First-principles data

When MgPdZn6 [C2/m] is calculated with DFT-r2SCAN, the energy above the ground-state hull is 108 meV/atom, the energy of cohesion is 1.99 eV/atom, the density of states at the Fermi level is 0.24 per eV per atom, the band value of the electronic specific heat coefficient is 4.56 mJ/(mol K²) and the mass density is 7.12 g/cm3.

We ran DFT-r2SCAN on FeCo₄Ir [P4/mmm] and found that its energy above the ground-state hull is 23 meV/atom, its energy of cohesion is 5.17 eV/atom, its density of states at the Fermi level is 0.66 per eV per atom, its band value of the electronic specific heat coefficient is 9.36 mJ/(mol K²), its mass density is 11.32 g/cm3 and its ΔH_f (incl. SOC) is -0.054 eV/atom.

When Zr3Mn2In3 [P-62m] is calculated with DFT-r2SCAN, the energy above the ground-state hull is 48 meV/atom, the energy of cohesion is 4.12 eV/atom, the density of states at the Fermi level is 0.46 per eV per atom, the band value of the electronic specific heat coefficient is 8.72 mJ/(mol K²) and the mass density is 7.42 g/cm3.

We ran DFT-r2SCAN on EuNpN3 [Imma] and found that its energy above the ground-state hull is 67 meV/atom, its energy of cohesion is 5.42 eV/atom, its density of states at the Fermi level is 1.16 per eV per atom, its band value of the electronic specific heat coefficient is 13.65 mJ/(mol K²), its mass density is 10.03 g/cm3 and its ΔH_f (incl. SOC) is -1.311 eV/atom.

We ran DFT-r2SCAN on Sr₂RuNbO₆ [I4/m] and found that its energy above the ground-state hull is 7 meV/atom, its energy of cohesion is 6.03 eV/atom, its density of states at the Fermi level is 0.27 per eV per atom, its band value of the electronic specific heat coefficient is 6.3 mJ/(mol K²) and its mass density is 6.15 g/cm3.

When RhAg₂Zn₃ [Cmmm] is calculated with DFT-r2SCAN, the energy above the ground-state hull is 67 meV/atom, the energy of cohesion is 2.79 eV/atom, the density of states at the Fermi level is 0.27 per eV per atom, the band value of the electronic specific heat coefficient is 3.84 mJ/(mol K²) and the mass density is 9.63 g/cm3.

When Rh₃SnB [P4/mbm] is calculated with DFT-r2SCAN, the energy above the ground-state hull is 0.0 meV/atom, the energy of cohesion is 5.61 eV/atom, the density of states at the Fermi level is 0.17 per eV per atom, the band value of the electronic specific heat coefficient is 1.95 mJ/(mol K²), the mass density is 10.46 g/cm3 and the ΔH_f (incl. SOC) is -0.447 eV/atom.

When Ti₄Fe₃Ni [Pmmm] is calculated with DFT-r2SCAN, the energy above the ground-state hull is 17 meV/atom, the energy of cohesion is 4.93 eV/atom, the density of states at the Fermi level is 0.54 per eV per atom, the band value of the electronic specific heat coefficient is 10.16 mJ/(mol K²) and the mass density is 6.54 g/cm3.

We ran DFT-r2SCAN on USbN [P4/nmm] and found that its energy above the ground-state hull is 65 meV/atom, its energy of cohesion is 5.44 eV/atom, its density of states at the Fermi level is 0.74 per eV per atom, its band value of the electronic specific heat coefficient is 5.22 mJ/(mol K²), its mass density is 10.59 g/cm3 and its ΔH_f (incl. SOC) is -1.222 eV/atom.

When La₄Al [C2/m] is calculated with DFT-r2SCAN, the energy above the ground-state hull is 46 meV/atom, the energy of cohesion is 4.02 eV/atom, the density of states at the Fermi level is 0.86 per eV per atom, the band value of the electronic specific heat coefficient is 10.10 mJ/(mol K²) and the mass density is 5.87 g/cm3.

When NdRh₄B₄ [P4₂/nmc] is calculated with DFT-r2SCAN, the energy above the ground-state hull is 49 meV/atom, the density of states at the Fermi level is 0.52 per eV per atom, the band value of the electronic specific heat coefficient is 10.98 mJ/(mol K²) and the mass density is 9.29 g/cm3.

We ran DFT-r2SCAN on Sc₄CuZn [P4/mmm] and found that its energy above the ground-state hull is 59 meV/atom, its energy of cohesion is 3.77 eV/atom, its density of states at the Fermi level is 0.82 per eV per atom, its band value of the electronic specific heat coefficient is 11.52 mJ/(mol K²) and its mass density is 4.23 g/cm3.